r2SCAN gives HfZrRh2Cu2In2 (P-4m2) an unscreened intraband plasma energy of 4.14 eV, a lowest plasmon frequency of 13.58 eV, a total solar absorptance of an opaque surface of 47 %, a daylight transmittance of a 10 nm film of 31 %, a width of the hyperbolic region of 0.00 eV and an average imaginary part of the interband relative permittivity (800–2500 nm) of 23.